rev-vdW-DF2 predicts that WPtS4 in P-6m2 has a cell volume (6 atoms) of 112.2 Å³ and a volume per atom of 18.70 Å³.
DFT (r2SCAN) predicts that KAgH2 in I4/mcm has a cell volume of 273.9 Å³ and a number of formula units Z of 4.
DFT (PBEsol) gives BeAs2 in P21/c a cell volume (24 atoms) of 455.9 Å³.
MACE-MPA-0 (machine-learned potential) gives Mo2TiSi3 in Amm2 a cell volume of 169.8 Å³ and a number of atoms in the cell of 12.